DFT results

Crystal & Symmetry & Case & Functional & Remark & Result \\
\hline
tetragonal Rb2NaHoF6 & #87 & Mg_Na center & r²SCAN with HSE06 band edges & further charges may be stable & emission bandwidth at 300 K for hole capture by a center of charge 0 0.74 eV \\
hexagonal Ca(OH)Cl (calcium hydroxychloride) & #186 & V_Cl center & r²SCAN with HSE06 band edges & further charges may be stable & emission bandwidth at 300 K for hole capture by a center of charge 0 0.67 eV \\
chalcopyrite-ordered GaSb0.5As0.5 & - & Sb_Ga center & r²SCAN+rVV10 with HSE06 band edges & - & emission bandwidth at 300 K for hole capture by a center of charge 0 0.25 eV \\
tetragonal Ta9VO25 & #82 & Vac_O center, Wyckoff site 8g, x = 0.18, y = 0.78, z = 0.01 & r²SCAN with HSE06 band edges & further charges may be stable & emission bandwidth at 300 K for hole capture by a center of charge +1 0.75 eV \\
triclinic Lu2Ge2O7 (lutetium pyrogermanate) & #2 & V_Lu center, 2i site at (0.23, 0.45, 0.24) & r²SCAN with HSE06 band edges & further charges may be stable & PL band width W(300 K) for electron capture by the -2 state 0.68 eV \\
GaVO4 & C2/m & V on Ga's site & r²SCAN with HSE06 band edges & - & emission bandwidth at 300 K for hole capture by a center of charge +1 0.54 eV \\
orthorhombic iron diselenide & - & P_Se center & r²SCAN with HSE06 band edges & further charges may be stable & PL band width W(300 K) for electron capture by the 0 state 0.31 eV \\
monoclinic ordered Hg0.5Cd0.5O & #12 & Hg_Cd center & DD-RSH-CAM & The perfect crystal gains by a distortion that a defect or a carrier set off in another calculation, so it is probably unstable at 0 K, and these numbers are for the undistorted form & PL band width W(300 K) for electron capture by the +1 state 0.46 eV \\
monoclinic ZrO2 & P21/c & B on Zr's site & r²SCAN with HSE06 band edges & - & PL band width W(300 K) for electron capture by the 0 state 0.72 eV \\
tetragonal ordered CdSn0.5Ge0.5P2 & #82 & V_Cd center, Wyckoff 2c, x = 0, y = 0.5, z = 0.25 & r²SCAN with HSE06 band edges & further charges may be stable & PL band width W(300 K) for electron capture by the +1 state 0.26 eV \\
orthorhombic ordered In0.5Ga0.5N & #26 & Fe_Ga center & r²SCAN with HSE06 band edges & - & PL band width W(300 K) for electron capture by the +1 state 0.44 eV \\
CaSi(BO3)2 & R-3 & O vacancy & r²SCAN with HSE06 band edges & - & PL band width W(300 K) for electron capture by the +1 state 0.99 eV \\
1T-hafnium disulfide & #164 & W_Hf center & DD-RSH-CAM & - & emission bandwidth at 300 K for hole capture by a center of charge -1 0.37 eV \\
HfW2O8 & P213 & interstitial O & r²SCAN with HSE06 band edges & - & PL band width W(300 K) for electron capture by the -1 state 0.80 eV \\
trigonal Na14Cd2O9 & #147 & V_Na center, Wyckoff 2c, x = 0, y = 0, z = 0.25 & r²SCAN with HSE06 band edges & further charges may be stable & PL band width W(300 K) for electron capture by the 0 state 0.52 eV \\
Ba3Sc4O9 & R-3m & Mg on Sc's site, site 6c at 0 0 0.28 & r²SCAN with HSE06 band edges & - & PL band width W(300 K) for electron capture by the 0 state 0.72 eV \\
monoclinic SrSn(PO4)2 & #15 & Cl_O center, Wyck. 8f, x/a = 0.05, y/b = 0.28, z/c = 0.1 & r²SCAN with HSE06 band edges & - & emission bandwidth at 300 K for hole capture by a center of charge -1 0.83 eV \\
black zinc diphosphide & - & Si_P center, Wyck. 4e, frac. coords [0.08, 0.74, 0.89] & HSE06 & - & emission bandwidth at 300 K for hole capture by a center of charge -1 0.23 eV \\
tetragonal arsenic pentoxide & - & Mo_As center, on the 4a site, fractional coordinates 0.1, 0.1, 0 & r²SCAN with HSE06 band edges & - & emission bandwidth at 300 K for hole capture by a center of charge 0 0.68 eV \\
monoclinic K2Si2O5 (potassium disilicate) & #9 & N_O center, on the 4a site, fractional coordinates 0.18, 0.17, 0.32 & r²SCAN with HSE06 band edges & further charges may be stable & PL band width W(300 K) for electron capture by the 0 state 0.79 eV \\
monoclinic Ba2Mg3F10 & #12 & Li_Mg center, 4i site at (0.32, 0, 0.98) & r²SCAN with HSE06 band edges & further charges may be stable & PL band width W(300 K) for electron capture by the 0 state 1.00 eV \\
trigonal LaSiBO5 & #144 & N_O center, on the 3a site, fractional coordinates 0.33, 0.14, 0.31 & r²SCAN with HSE06 band edges & - & PL band width W(300 K) for electron capture by the 0 state 0.78 eV \\
cubic ordered Ga0.75Al0.25Sb & #215 & Sb_i center & r²SCAN+rVV10 with HSE06 band edges & - & emission bandwidth at 300 K for hole capture by a center of charge -1 0.18 eV \\
KNbS2 & P63/mmc & S vacancy & r²SCAN with HSE06 band edges & - & emission bandwidth at 300 K for hole capture by a center of charge -1 0.17 eV \\